Computed values

Crystal & Space group & Functional & Plasma energy ħω_p (r2SCAN) [eV] & r2SCAN resistivity of a square wire of width 8 nm at 300 K [μΩ-cm] & ρph(77 K) from Ziman's resistivity formula [μΩ-cm] & Drude relaxation time at 300 K (r2SCAN) [fs] & Temperature coefficient of resistivity (TCR) due to electron-phonon scattering at 300 K, calculated with r2SCAN [% per K] & Maximum-to-minimum directional resistivity ratio from the r²SCAN functional \\
\hline
YZr2N3 & I4/mmm & DFT-r2SCAN & 6.29 & 32.3 & 2.18 & 5.5 & 0.421 & 1.26 \\